Computed values

## Cu2Al (Cmcm)
r2SCAN results
unit-cell volume (12 atoms): 147.4 Å³
volume per atom: 12.28 Å³

## KCdAs (P4/nmm)
r2SCAN results
unit-cell volume: 165.5 Å³
number of formula units Z: 2
volume per atom: 27.59 Å³

## MgZrN2 (I4_1/amd)
r2SCAN results
unit-cell volume (Z = 4): 183.0 Å³

## TaSn2 (Fddd)
PET-MAD-S 1.6 (machine-learned potential) results
unit-cell volume: 1073 Å³
number of formula units Z: 16